| Formula | Space group | System | Method | Plasma frequency (r2SCAN, with any SOC correction) [eV] |
|---|---|---|---|---|
| ScHfTiN3 | P3m1 | spin-orbit: if heavy | the bands' velocities (r2SCAN, with PBEsol's spin-orbit correction) | 5.06 |
| ordered ScSb0.5As0.5 | R-3m | spin-orbit: if heavy | the bands' velocities (r2SCAN, with PBEsol's spin-orbit correction) | 2.73 |